Calculated properties

Crystal; Space group; Functional; Remark; ΔH_mix relative to MgAgInSe₃ (Cm) and MgAgInS₃ (Cm) [meV atom⁻¹]
Ag1 In1 Mg1 S2 Se1; Cm; DFT-LDA; doubtful: it includes the strain energy of another functional's geometry; 11.1